Simulation summary

With DFT (PBEsol), we obtain for intermetallic Pd4Zn5 in #139 a volume of the conventional unit cell (Z = 2) of 252.5 Å³.

Calculations on Ge2Si in #225 with DFT (PBEsol) yield a volume of the conventional unit cell (Z = 4) of 229.2 Å³.

Calculations on B2 SrCd with DFT-LDA yield a volume of the conventional unit cell (Z = 1) of 58.41 Å³ and a volume per atom of 29.21 Å³.

Calculations on CsPbF3 in Amm2 with r2SCAN+rVV10 yield a volume of the conventional unit cell of 215.8 Å³, a number of formula units Z of 2 and a volume per atom of 21.58 Å³.